Computed values

At the PET-OMAD-S (machine-learned potential) level, AuPtScMg [No. 216] shows a minimum optical phonon frequency ω_min at the Γ point (imaginary modes negative) of 66.82 cm-1, an orientation-averaged linear thermal expansion coefficient αL(300 K) of 15.58 ppm/°C, a Gruneisen gamma at 300 K of 2.371, a heat capacity Cp at 300 K of 97.60 J/(mol K) and an entropy at 298.15 K of 159.32 J/(mol K).
At the DFT (PBEsol) level, MgBeSe2 [Cm] shows a minimum optical phonon frequency ω_min at the Γ point (imaginary modes negative) of 55.34 cm-1, an average high-frequency dielectric constant of 5.517, an orientation-averaged linear thermal expansion coefficient αL(300 K) of 5.858 ppm/°C, a Gruneisen gamma at 300 K of 0.628, a heat capacity Cp at 300 K of 86.80 J/(mol K) and an entropy at 298.15 K of 112.68 J/(mol K).